Compound & Space group & Theory & Remark & Formation energy relative to the convex hull [meV per atom] & Density [g cm⁻³] \\
\hline
NaCaDyF6 & P3, trigonal & r2SCAN meta-GGA & 4f levels left out & 0.0 & 5.20 \\